DFT results

ZrSn₂ (Fddd); DFT (r2SCAN); electrical resistivity at 300 K 16.0 μΩ·cm
B11 TiAu (P4/nmm); PBEsol+SOC; electrical resistivity at 300 K 18.0 μΩ·cm
Zr₃C₂N (P3̄m1); DFT (r2SCAN); electrical resistivity at 300 K 12.0 μΩ·cm
LaMgPtGe2 (I-4m2), on the lattice of SrMgPtGe2; DFT (r2SCAN); electrical resistivity at 300 K 23.5 μΩ·cm
RhZnSn (F4̄3m); DFT (PBEsol); electrical resistivity at 300 K 11.9 μΩ·cm
HfZrNbN2 (R3m); DFT (PBEsol); electrical resistivity at 300 K 23.2 μΩ·cm
TiTaC2 (R-3m); PBEsol+SOC; electrical resistivity at 300 K 14.0 μΩ·cm
Ti₈N₇ (Fm3̄m); DFT (r2SCAN); electrical resistivity at 300 K 51.2 μΩ·cm